Calculated properties

LaAg2Zn10 in Fmmm / r2SCAN / permittivity at 633 nm (ε1): -14 / permittivity at 633 nm (ε2): 29
Ti3Fe2Ru in P4/mmm / r2SCAN / permittivity at 633 nm (ε1): 16 / permittivity at 633 nm (ε2): 31